Calculated properties

With r²SCAN, calibrated, we obtain for AlSb(BO3)2 (R-3) an isomer shift δ(¹²¹Sb) of -12.50 mm/s.